Ti4AlSb (C2/m); MACE-MPA-0 (machine-learned potential); volume of the unit cell (Z = 2): 209.4 Å³
B1 PbSe; rSCAN; volume of the unit cell (8 atoms): 235.2 Å³
SrHOI (P63mc); optB88-vdW; volume of the unit cell: 182.4 Å³; number of formula units Z: 2
Mg2Pt3In (Cmmm); r2SCAN; volume of the unit cell: 194.0 Å³; number of formula units Z: 2
Al3N2P (Cmc21); B3PW91; volume of the unit cell (Z = 4): 311.7 Å³
Cr2NaO4 (#227); r2SCAN; volume of the unit cell (Z = 8): 609.8 Å³; volume per atom: 10.89 Å³
vacancy-ordered double perovskite TiK2Cl6; r²SCAN+rVV10; volume of the unit cell: 905.4 Å³; number of atoms in the cell: 36
chalcopyrite ZnGeSb2; r2SCAN; volume of the unit cell: 455.7 Å³; number of atoms in the cell: 16
AgLaSr2 (#99); r2SCAN; volume of the unit cell (4 atoms): 158.8 Å³
Hf2ZrC2N (#5); r2SCAN; volume of the unit cell: 148.5 Å³; number of formula units Z: 2; volume per atom: 12.38 Å³
Fe2MgY (#51); r2SCAN; volume of the unit cell (Z = 10): 808.4 Å³
Cd3F2Br4 (I4/mmm); PBEsol; volume of the unit cell (Z = 2): 530.8 Å³
Al2Ru (#59); PBE; volume of the unit cell: 100.6 Å³; number of formula units Z: 2
CaPtO3 (Cmcm); r²SCAN+D3; volume of the unit cell (20 atoms): 225.8 Å³
Al5Ru3 (#38); HSE06; volume of the unit cell: 225.6 Å³; number of formula units Z: 2
NbVFe (Imma); r2SCAN; volume of the unit cell: 164.9 Å³; number of formula units Z: 4